Computed values

Ta2WSiC4 (P3m1, #156), (0001) in-plane biaxial strain of +0.8% / PBEsol / calculated energy gap 0.0 eV